Calculated properties

Task: estimate the PET-OMAD-S (machine-learned potential) result for BaCuSn$_2$ (space group Cmcm, orthorhombic).
Answer: unit cell volume (Z = 4) 421.7 Å³ and volume per atom 26.35 Å³

Q: What does r²SCAN give for MnGa (space group Pnma, orthorhombic)?
A: The conventional cell volume is 115.1 Å³, the number of atoms in the cell is 8 and the volume per atom is 14.39 Å³.

Task: estimate the TM result for IrPt (space group R$\bar{3}$m, rhombohedral).
Answer: cell volume V (hexagonal axes, Z = 3) 87.30 Å³

Task: estimate the PBE result for ordered Hf$_{0.25}$Zr$_{0.5}$Ti$_{0.25}$O$_2$ (space group Cm, monoclinic).
Answer: unit-cell volume 330.3 Å³, number of atoms in the cell 24 and volume per atom 13.76 Å³

Q: What does r2SCAN+rVV10 give for HgSnBi$_2$ (space group Pmmn, orthorhombic)?
A: The cell volume is 232.5 Å³, the number of formula units Z is 2 and the volume per atom is 29.06 Å³.

Q: What does r²SCAN give for Nb5Ag (space group P4/mmm)?
A: The cell volume V is 108.0 Å³ and the number of atoms in the cell is 6.

Q: What does SevenNet-0 (machine-learned potential) give for Ni$_3$CuAl$_4$ (space group P4/mmm, tetragonal)?
A: The unit-cell volume (Z = 1) is 99.33 Å³.

Task: estimate the PBEsol result for ZnHg$_2$Te$_3$ (space group I$\bar{4}$m2, tetragonal).
Answer: conventional cell volume 386.2 Å³, number of formula units Z 2 and volume per atom 32.18 Å³